Computed values

PET-OMat-S (machine-learned potential) gives A15 Nb3Rh (uniaxial strain ∥ [110]: +0.5%) (remark: without LO-TO splitting) a highest optical phonon frequency at Γ of 294 1/cm.
r2SCAN+rVV10 gives Fm-3m K2PtCl6(100) on P42/mnm SnO2(100), fit 2 a work of interfacial separation of 0.258 J m-2, a shortest interatomic distance across the interface of 2.59 Å and a potential step due to the interface dipole of -0.993 eV.